Simulation summary

CuYAs (Pnma)
functional: r²SCAN
unit-cell volume (12 atoms): 220.8 Å³

Al3AsN2 (Cmc21)
functional: GGA-PBE
conventional cell volume (24 atoms): 330.3 Å³
volume per atom: 13.76 Å³